Computed values

At the r2SCAN meta-GGA level, monoclinic YZr2Pt2AuSb4 in Cc, #9 shows a theoretical E_P at the smallest direct gap of 0.00 eV.

According to r2SCAN meta-GGA, monoclinic ZnSCl2 in C2, #5 (gap: HSE06, wavelength: 589, thickness: 500) has a theoretical E_P at the smallest direct gap of 0.01 eV.

According to r2SCAN meta-GGA, monoclinic Cu2ZnSiTe3S in Cm, #8 has a theoretical E_P at the smallest direct gap of 1.06 eV.